First-principles data

[DFT-r2SCAN] B1 YN, C at the N position, site fraction 1/16 (remark: doubtful: the moment doesn't fit the electron count, so bands are partly filled on this k-mesh): calculated largest gap near EF = 0.205 eV, calculated gap between the highest occupied and lowest unoccupied levels = 0.000 eV [lab value: undoped YN (Fm-3m): band gap = 1.5 eV]
[PBE0] rhombohedral RbBrCl2 (space group R-3m), I at the Br position, site fraction 1/12: calculated largest gap near EF = 4.176 eV, calculated gap between the highest occupied and lowest unoccupied levels = 4.176 eV